PBEsol predicts that RbAgBr₂ (P4/mmm, tetragonal) (remark: doubtful: the cell and its end members may not have kept one structure) has an energy relative to the composition-weighted average of RbBr and AgBr in their Fm3̄m forms of 179.5 meV atom⁻¹.